With HSE06, we obtain for Na₂MgSnTe₄ (space group I4̄2m, No. 121) a calculated band gap of 1.48 eV. With r2SCAN, we obtain for CaYAlO4 (space group I4mm) a calculated band gap of 4.09 eV. With HSE06, we obtain for NaVWO6 (space group P1) a calculated band gap of 3.12 eV. Calculations on Y₂CuCoO₆ (space group P2₁/m, No. 11) with r2SCAN+U yield a calculated band gap of 0.97 eV. Calculations on LaBiTe (space group P4/nmm, No. 129) with HSE06 yield a calculated band gap of 0.00 eV. Calculations on rock-salt barium sulphide (-1% biaxial strain in the (001) plane) with PBE+D3 yield a calculated band gap of 2.27 eV. When unstrained BaS (Fm-3m) is measured, the band gap is 4.0 eV. With r2SCAN, we obtain for Fe₄Co₄C (space group I4/mmm, No. 139) a calculated band gap of 0.00 eV. With r2SCAN, we obtain for LaCu₄Al₂ (space group I4/mmm, No. 139) a calculated band gap of 0.00 eV.